First-principles data

LaMnC (space group P-1) / r2SCAN / magnetic moment 0.00 μB per atom
ordered IrTe<sub>1.5</sub>Se<sub>1.5</sub> (space group Pmn2<sub>1</sub>) / r²SCAN+rVV10 / magnetic moment 0.00 μB per atom
Al1 Mg1 S7 Y3 (space group P6<sub>3</sub>) / r2SCAN (remark: without LO-TO splitting) / highest optical phonon frequency at Γ 479 cm-1
Sc2Ti4Ge3N3 (space group C2/c) / r2SCAN / electric field gradient (EFG) V<sub>zz</sub> at scandium nuclei 0.28 ×10²¹ V/m² / η of the EFG at Sc 0.91 / Sc quadrupolar coupling constant C<sub>Q</sub> (absolute value) 1.48 MHz / highest ν<sub>NQR</sub>(Sc) 0.288 MHz
(01-2)-oriented Lu4 O12 Zr3 surface (space group P-1) / r2SCAN / surface energy per unit area 1.07 J/m2
AuSbS (space group P213) / r2SCAN (remark: elastically unstable) / mass per unit volume 8.44 g/cc
In2AlBAs4 (space group Amm2), at 2 GPa / r2SCAN / d<sub>max</sub> from B to its first coordination shell 2.294 angstrom / ΔV/V -2.630 %
Au5 Sb1 (space group C2/m) / r2SCAN / volume 18.8 Å³ per atom
F6 Nb1 V1 (space group Fm-3m) / HSE06 / highest V on-site moment magnitude within atom-centered spheres 2.22 Bohr magnetons / highest Nb on-site moment magnitude within atom-centered spheres 0.49 Bohr magnetons
cesium metaborate (space group R-3c) / r2SCAN / root-mean-square displacement of cesium along the c axis at 298 K 0.179 angstrom / r.m.s. amplitude of thermal vibration of Cs transverse to the c-axis at T = 298 K 0.157 angstrom / root-mean-square displacement of boron along the c axis at 298 K 0.173 angstrom / r.m.s. amplitude of thermal vibration of B transverse to the c-axis at T = 298 K 0.125 angstrom / root-mean-square displacement of oxygen along the c axis at 298 K 0.215 angstrom / r.m.s. amplitude of thermal vibration of O transverse to the c-axis at T = 298 K 0.131 angstrom
Co5 Si1 (space group Cmmm) / r2SCAN / elastic tensor component C<sub>11</sub> 248 GPa / elastic tensor component C<sub>12</sub> 180 GPa / elastic tensor component C<sub>13</sub> 117 GPa / elastic tensor component C<sub>22</sub> 212 GPa / elastic tensor component C<sub>23</sub> 170 GPa / elastic tensor component C<sub>33</sub> 254 GPa
Bi1 O7 Y3 (space group Cmcm), mobile electrons / r²SCAN with spin–orbit coupling / maximum power factor divided by relaxation time at 300 K 3.2 ×10¹⁰ W/(m K² s) / maximum power factor divided by relaxation time at 600 K 8.3 ×10¹⁰ W/(m K² s) / maximum power factor divided by relaxation time at 900 K 13 ×10¹⁰ W/(m K² s)
P63/mmc Ti3Al(10-10) on Fm-3m HfN(100) / r²SCAN+rVV10 / work of separation (WoS) 3.18 J/m2 / shortest interatomic distance across the interface 2.18 angstrom / contact potential V<sub>c</sub> 1.52 eV
La2O2(SO4) (space group I-42m) / r2SCAN / distance to the convex hull 81 meV/atom / cohesive energy per atom 5.97 eV atom⁻¹ / mass per unit volume 5.04 g/cc; vs lab value: La2O2(SO4) (orthorhombic): density = 5.58 g/cm³ (X-ray density)
Ba1 S1 Se2 (space group P-42<sub>1</sub>m), -3% uniaxial strain along [100] / HISS / lowest optical-branch frequency at the BZ center (negative for an imaginary mode) 64.42 cm-1
Cu1 Ni2 O4 (space group P-1) / the RPA on formation and cohesion (on r²SCAN's orbitals) / RPA formation energy -0.80 eV atom⁻¹ / RPA cohesive energy 3.89 eV atom⁻¹
La2PdP2 (space group P63/mmc) / r2SCAN / shear modulus μ 44.2 GPa / Young's modulus 115 GPa / negative ratio of transverse to axial strain 0.30 / mass per unit volume 6.21 g/cc / bulk modulus B 93.4 GPa / universal anisotropy 0.06
MgHgTe2 (space group I-42d), electrons / HSE06 with spin–orbit coupling / Seebeck coefficient at 900 K and a carrier concentration of 1e+18 cm⁻³ -380 μV/K / Seebeck coefficient at 900 K and a carrier concentration of 1e+19 cm⁻³ -196 μV/K / Seebeck coefficient at 900 K and a carrier concentration of 1e+20 cm⁻³ -77 μV/K
BaNiAuSn2 (space group P4/nmm) / r2SCAN / L* 77 / a* 2 / CIELAB yellow-blue coordinate b* 15 / chroma (C*<sub>ab</sub>) 15
HfZrON2 (space group I4mm) / r2SCAN / shear modulus μ 42.9 GPa / Young's modulus 118 GPa / negative ratio of transverse to axial strain 0.38 / mass per unit volume 5.94 g/cc / bulk modulus B 161 GPa / universal anisotropy 3.3
(111)-oriented C54-titanium disilicide surface, slab: large / BEEF-vdW, on RPBE's structures / BEEF-vdW hydrogen adsorption energy E<sub>ads</sub> -0.14 eV / BEEF-vdW adsorption energy of OH -0.66 eV / ΔE_H* − ΔE_OH* (BEEF-vdW) 0.52 eV
Co1 Na1 O6 W1 Y1 (space group P2<sub>1</sub>) / r²SCAN+U / number of 4d electrons per yttrium atom in filled states 1.1 / mean energy of the filled yttrium 4d states measured from the valence band edge -3.47 eV / number of 3d electrons per cobalt atom in filled states 7.2 / mean energy of the filled cobalt 3d states measured from the valence band edge -2.53 eV / number of 5d electrons per tungsten atom in filled states 3.0 / mean energy of the filled tungsten 5d states measured from the valence band edge -4.97 eV
Co1 Mn4 Ru3 (space group P4/mmm) / r2SCAN / reflectance dip wavelength 670 nm / reflectivity at the bottom of the spectral dip 55 %
Hf1 Mg3 Zr3 (space group P6<sub>3</sub>/m) / r2SCAN / Fermi-level density of states g(E<sub>F</sub>) in the presence of SOC 0.76 per eV per atom / cohesive energy with SOC 3.96 eV atom⁻¹